Within DFT (r2SCAN), orthorhombic La3Au4Zn4 (Immm, orthorhombic) is found to have a bulk modulus K of 82 GPa.
Within hybrid DFT (HSE06), triclinic K2TlMnI6 (P1, triclinic) is found to have a calculated VBM–CBM gap of 0.13 eV.
NaNbN2 (R-3m) was studied in DFT (r2SCAN), where its volume per atom equals 11.9 Å³/atom.
The (11-20) surface of hexagonal NbCuSe2 (P63mc, hexagonal) (8.8-Å-thick slab) was studied in DFT (r2SCAN), where its surface energy per unit area equals 1.00 J/m2.
Within DFT (r2SCAN), monoclinic TiW2NiSi4 (Pm, monoclinic) is found to have a mean density of states in a window of roughly ±0.2 eV centred on E_F of 0.610 states/eV per atom.
A complex of a F substitutional on S and a Se substitutional on S in 2H-MoS2 was studied in hybrid DFT (HSE06) (remark: shallow levels aren't counted), where its q_max (most positive stable charge) equals 1 e.
Within PBEsol+DMFT, cubic MgHfPd2 (Fm-3m, cubic) (+1% equibiaxial strain in (111)) is found to have a maximum PM-phase persistent d-shell moment of 0.013 μB, a largest instantaneous d-electron local moment of 0.716 μB and a mass enhancement m*/m of 1.008.
monoclinic LaY9Si8 (P21, monoclinic) was studied in DFT (r2SCAN), where its on-site magnetic moment m_La equals 0.14 μB.
Within DFT (r2SCAN), Ti6RuRh5 (Immm) is found to have a λ at the reflectance dip of 580 nm and a minimum reflectance of the dip of 44 %.
hexagonal LaPdSn (P63/mmc, hexagonal) was studied in DFT (r2SCAN), where its mean density of states in a window of roughly ±0.2 eV centred on E_F equals 0.787 states/eV per atom, its G_H equals 26.81 GPa, its aggregate Young's modulus Y (VRH) equals 71.53 GPa, its Poisson's ratio (Hill) equals 0.334, its speed of sound (longitudinal, polycrystalline) equals 3.666 km s⁻¹ and its aggregate shear-wave velocity V_S equals 1.831 km s⁻¹.
Within r²SCAN+rVV10, a-(Ta2O5)0.55(TiO2)0.264(GeO2)0.186 (remark: a learned potential made the glass) is found to have a clamped-ion relative permittivity of 4.10 and an ε(0) of 17.7.
rhombohedral Sr2NCl (R-3m, rhombohedral) was studied in DFT (r2SCAN), where its first-neighbor distance r(Sr–N) equals 2.61 angstrom and its first-neighbor distance r(Sr–Cl) equals 3.13 angstrom.
Within r²SCAN+D3(BJ), monoclinic Mo2Re2S5TeSe2 (Pm, monoclinic) is found to have a min. Mo–1NN distance of 2.384 angstrom and a maximum first-shell bond length around molybdenum of 2.732 angstrom.
Within DFT (r2SCAN), LaPN2 (C2/c) is found to have a phonon free energy F_ph(50 K) of 66 meV per atom, a phonon free energy F_ph(100 K) of 63 meV per atom, a phonon free energy F_ph(200 K) of 51 meV per atom, a phonon free energy F_ph(298 K) of 30 meV per atom, a phonon free energy F_ph(600 K) of -70 meV per atom and a phonon free energy F_ph(1000 K) of -257 meV per atom.
Within r²SCAN shifted to the HSE06 gap, tetragonal CsAuC2 (P4/mmm, tetragonal) is found to have a refractive index n (λ → ∞) of 1.94, a high-frequency dielectric constant of 3.76, an index of refraction at 589 nm of 2.07, an optical anisotropy Δn in the long-wavelength limit of 0.639, a Δn(589 nm) of 0.874 and a direct absorption edge (α = 1 μm⁻¹) of 2.78 eV.
Within r²SCAN+rVV10, Tl3ZrBr7 (Cm) is found to have a convex hull distance ΔE_hull of 65 meV per atom, a cohesive energy per atom of 3.35 eV/atom, a mass per unit volume of 5.37 g/cm3 and an energy of formation including the spin-orbit interaction of -1.176 eV/atom.
Within DFT (r2SCAN), monoclinic NiZrSe2 (P2/m, monoclinic) is found to have a volume-normalized absorption cross section of a small nanosphere in water (400–700 nm) of 14 μm²/μm³ and a volume-normalized absorption cross section of a small nanosphere in water (700–1350 nm) of 5.7 μm²/μm³.
monoclinic MgMnV2O6 (Cm, monoclinic) was studied in r²SCAN+U, where its hole mass along the b-axis equals 10 m0 and its hole effective mass at 3° from the c axis equals 15 m0.
Within r²SCAN+rVV10, triclinic C14H10O2 (P-1, triclinic) is found to have an electron density-of-states effective mass of 11 m0, an effective density of states for electrons at room temperature of 9.1e+20 per cm³, an energy distance from the lowest conduction band to the next of 0.00 eV, an effective mass of a hole (m*_h) of 11 m0, a m*_DOS,h of 12 m0 and a N_v at room temperature of 1e+21 per cm³.
Ag2Zn7 (Cmcm) was studied in r²SCAN, with independent particles, where its k (film, λ = 193 nm) equals 1.59 and its n (film, λ = 193 nm) equals 0.52.
orthorhombic CsNpTaO6 (Imma, orthorhombic) was studied in r²SCAN+U, where its convex hull distance ΔE_hull equals 0.0 meV per atom and its mass per unit volume equals 6.93 g/cm3.
Within r²SCANh, monoclinic LaSnN2I (P21/m, monoclinic) (at a pressure of 2 GPa) is found to have a calculated VBM–CBM gap of 1.86 eV.
Within HSE06+SOC, conduction electrons in monoclinic K2Mg(NH2)4 (P21/c, monoclinic) is found to have a S (600 K, doping 1e+18 cm⁻³) of -486 uV/K, a S (600 K, doping 1e+19 cm⁻³) of -291 uV/K and a S (600 K, doping 1e+20 cm⁻³) of -120 uV/K.
Within DFT (r2SCAN), LaZnIn2 (Cmcm) is found to have a Drude plasma energy ħΩ_p of 2.45 eV, a root-mean-square Fermi velocity of 4.16 ×10⁵ m/s, a λ × ρ_0 of 38.1 ×10⁻¹⁶ Ω m², a minimum plasma frequency of 2.15 eV, a Drude plasma energy (maximum over directions) of 2.64 eV and a ρ_0λ along the best axis of 34.6 ×10⁻¹⁶ Ω m².
K3NaCr2O8 (C2/c) was studied in DFT (r2SCAN), where its u_rms(Cr) along a at 298 K equals 0.105 angstrom, its r.m.s. amplitude of vibration of chromium parallel to the b axis at 298 K equals 0.105 angstrom, its rms displacement of Cr along c at 298 K equals 0.099 angstrom, its u_rms(O) along a at 298 K equals 0.167 angstrom, its r.m.s. amplitude of vibration of oxygen parallel to the b axis at 298 K equals 0.153 angstrom and its rms displacement of O along c at 298 K equals 0.161 angstrom.
Within r²SCAN+rVV10 and r²SCAN, Ba5CrN5 (C2/m) is found to have a mean ε_∞ of 11.27.
rhombohedral MnSi(BO3)2 (R-3, rhombohedral) was studied in r²SCAN+U, where its m_e* equals 9.20 m0.
Within r²SCAN+rVV10 shifted to the HSE06 gap, Ba2TeS (R3m) is found to have a refractive index n (λ → ∞) of 2.25, a high-frequency dielectric constant of 5.08, an index of refraction at 589 nm of 2.42, an optical anisotropy Δn in the long-wavelength limit of 0.079, a Δn(589 nm) of 0.098 and a direct absorption edge (α = 1 μm⁻¹) of 2.72 eV.
Within SevenNet-l3i5 (machine-learned potential), Fe4Ni2GaSn (P-4m2) (remark: doubtful: it relaxed to a cell whose proportions differ from the given one's by over 8%) is found to have a C44 of 71.83 GPa, a Poisson's ratio (Hill) of 0.387, a speed of sound (longitudinal, polycrystalline) of 4.826 km s⁻¹, an aggregate shear-wave velocity V_S of 2.074 km s⁻¹ and a Θ_D (elastic) of 299.5 K.
In (001)/AsS2 (100) was studied in r²SCAN+rVV10 with HSE06 band edges (remark: this method failed a lab check: a barrier's change between two metals on one substrate), where its n-type Schottky barrier height equals 0.48 eV and its p-type Schottky barrier height equals 1.57 eV.
Within r²SCAN+rVV10, monoclinic ordered Mg2.75Hg0.25As2 (Cc, monoclinic) is found to have a volume per atom of 23.6 Å³/atom.
Within hybrid DFT (HSE06), monoclinic NiV2Te4 (C2/m, monoclinic) is found to have a calculated VBM–CBM gap of 0.00 eV.